Within r2SCAN, SrCa2Au4 [Immm] is found to have an energy above hull of 0.0 meV/atom, a cohesive energy of 3.64 eV/atom, a states at Fermi level of 0.40 per eV per atom, an unenhanced Sommerfeld coefficient of 6.58 mJ/(mol K²), a density of 8.88 g/cm³ and a formation energy with spin-orbit coupling of -0.830 eV/atom.